First-principles data

crystal	symmetry	case	theory	(0/-) CTL above the VBM [eV]	(0/-) CTL below the CBM [eV]
aluminum molybdenum oxide Al2MoO6	P42/mnm	nitrogen dopant on an oxygen site, site 8j at 0.3 0.3 0.33	r2SCAN with HSE06 band edges	1.03	1.18